{"compound": "Ca4PAsBr2", "space_group": "P2/m", "method": "HSE06", "calculated band gap [eV]": 2.2}
{"compound": "As2NaO7Yb", "space_group": "C2, No. 5", "method": "HSE06", "calculated band gap [eV]": 5.2}
{"compound": "CSi7", "space_group": "Pm, No. 6", "system": "+2% biaxial strain in the (100) plane", "method": "MS-B86bl", "density of states within about 0.2 eV of the Fermi level [states/eV per atom]": 0.044}
{"compound": "In3Ni2Y3", "space_group": "P-62m, No. 189", "system": "(11-20) surface, outermost layer 2 In, subsurface In", "method": "r2SCAN", "work function [eV]": 4.3}